| crystal | space group | method | remark | result |
|---|---|---|---|---|
| TaNbCo₃Ni₃ | Amm2, orthorhombic | DFT-LDA | - | magnetic moment 0.02 μB/formula unit |
| Ba(IO₃)₂ (barium iodate) | R3, rhombohedral | r2SCAN meta-GGA | - | total magnetic moment 0.00 μB/formula unit |
| BiVAs₂Cl₂ | Pm, monoclinic | PBE+D3(BJ) | another spin order may be lower | net magnetic moment 1.78 μB/formula unit |
| A15 V₃Ni | - | r2SCAN+rVV10 | - | total magnetization per formula unit 0.00 Bohr magnetons |
| LiNi₂P | P-3c1, trigonal | DFT (PBE) | - | magnetic moment per formula unit 0.00 μB |
| Hg(OH)F (mercury(II) hydroxide fluoride) | P2₁2₁2₁, orthorhombic | r2SCAN meta-GGA | - | total magnetization per formula unit 0.00 Bohr magnetons |
| ZrRhCuSn | F-43m, cubic | r2SCAN+rVV10 | - | net magnetic moment 0.00 μB per formula unit |
| Li₁₆Zn₈Ge₈O₃₁(O₂) | P1, triclinic | r2SCAN meta-GGA | - | total spin moment 0.00 μB/formula unit |
| YPd₂Be₃ | P6/mmm, hexagonal | r2SCAN meta-GGA | - | total magnetic moment 0.00 μB/formula unit |
| defect chalcopyrite CdAl₂Te₄ | - | HSE06+D3 | - | total magnetization per formula unit 0.00 Bohr magnetons |
| K₂NaPu₃O₁₂ | R-3m, rhombohedral | r2SCAN+U | - | total moment μ_tot 1.00 μB per formula unit |
| Ni₂Mo₃O₈ | P6₃mc, hexagonal | r2SCAN meta-GGA | - | total magnetic moment 4.00 μB per formula unit |
| NaAsTe₂ | P2₁, monoclinic | r2SCAN+rVV10 | - | magnetic moment 0.00 μB per formula unit |
| Cs₂CdIBr₃ | I4mm, tetragonal | r2SCAN+rVV10 | - | total magnetic moment 0.00 μB/formula unit |
| Hf₄CoPt | I422, tetragonal | r2SCAN meta-GGA | - | total spin moment 0.00 μB per formula unit |
| Ti8Fe6IrRh | I4/mmm | WC | another spin order may be lower | net magnetic moment 1.19 μB/formula unit |
| Zr2CdC | P63/mmc | r2SCAN meta-GGA | - | total magnetic moment per formula unit 0.00 μB |
| NaVH3BP2O10 | C2/c | r2SCAN+U | - | total magnetization per formula unit 0.00 Bohr magnetons |
| CsTl₂Cl₆ | Fd-3m, cubic | HSEsol | - | total magnetization per formula unit 0.00 Bohr magnetons |
| SrTh₂I₆ | C2/m, monoclinic | r2SCAN+rVV10 | - | total spin moment 0.00 μB per formula unit |
| YTcI | R-3m, rhombohedral | r2SCAN meta-GGA | - | magnetic moment 0.00 μB per formula unit |
| HgCd(CN)₄ | P-43m, cubic | r2SCAN meta-GGA | - | magnetic moment 0.00 μB/formula unit |
| Rb₂ThSi₃O₉ | P6₃/m, hexagonal | r2SCAN meta-GGA | - | net moment 0.00 μB/formula unit |
| MnFe2B3 | Pmma | r2SCAN meta-GGA | - | total magnetization per formula unit 0.00 Bohr magnetons |
| BaSrCaRuO₆ | F-43m, cubic | OFR2 | not the ground state | total spin moment 2.00 μB per formula unit |
| Ba₂As₂Se₅ | P2₁, monoclinic | r2SCAN+rVV10 | - | total magnetic moment 0.00 μB/formula unit |
| ZrFeNiSi₂ | I-4m2, tetragonal | r2SCAN meta-GGA | - | magnetic moment 0.00 μB per formula unit |
| Nb3WB2C3 | R3m | r2SCAN meta-GGA | - | magnetic moment per formula unit 0.00 μB |
| FeRuTe2Se2 | Pm | r2SCAN+rVV10 | - | net moment 0.00 μB/formula unit |
| Fe₃Co₄Ga | P4/mmm, tetragonal | DFT (PBEsol) | - | magnetic moment per formula unit 14.07 μB |
| PdNi₃ | C2/m, monoclinic | revPBE | - | magnetic moment per formula unit 2.41 μB |
| Ag₂Zn₂F₇ | Fd-3m, cubic | r2SCAN meta-GGA | - | magnetic moment per formula unit 1.00 μB |